At the r2SCAN level, Mo2Pd3Pt (Pmm2) shows a Bader volume averaged over Mo sites of 13.4 Å^3, a Bader volume averaged over Pd sites of 15.1 Å^3 and a Bader volume averaged over Pt sites of 17.1 Å^3.
At the PBEsol+SOC level, tetragonal Rh2Pd2SbAs (#99) (uniaxial strain ε = +2% along [110]) shows a mean density of states in a window of roughly ±0.2 eV centred on EF of 0.164 states/eV per atom.
At the r2SCAN level, tetragonal intermetallic AcFe4Al8 (#139) shows a mass per unit volume of 5.42 g/cm3, a ΔE vs. competing phases of 29 meV per atom, an E_coh of 4.20 eV per atom and a Fermi-level density of states of 0.44 per eV per atom.
According to r2SCAN, BiRhSe (P213) (at 300 K) has a lattice thermal conductivity κL of 10 W/m·K, a lattice thermal conductivity without isotope scattering of 11 W/m·K, a lattice thermal conductivity at a grain size of 100 nm of 5.3 W/m·K, a lattice component of thermal diffusivity of 5.6 mm²/s, a CV/V of 1.86 MJ/(m³ K) and a heat-capacity-weighted anharmonic phonon linewidth as a percentage of frequency of 0.35.
At the r²SCAN with HSE06 band edges level, TaN in contact with BAs (001) (remark: this method failed a lab check: a barrier's change between two contacts on one III–V crystal; this method failed a lab check: a barrier's change between two nitrides or other such compounds on Si or Ge) shows an n-type Schottky barrier of 1.24 eV and a p-type Schottky barrier of 0.53 eV.
At the HSE06 level, a (001)-oriented triclinic SrCo2(PO4)2 surface (#2) (O termination above Co, from the bulk band edges) shows a surface ionization potential (IP) of 8.44 eV.
At the r2SCAN level, monoclinic BaGaF5 (barium gallium fluoride) (#15) shows a minimum gallium–fluorine bond distance d_min of 1.83 Å and a minimum barium–fluorine bond distance d_min of 2.58 Å.
At the HSE06 with spin–orbit coupling level, AgIn5Se8 (P-42m) shows an undoped Seebeck coefficient at 900 K of -476 uV/K.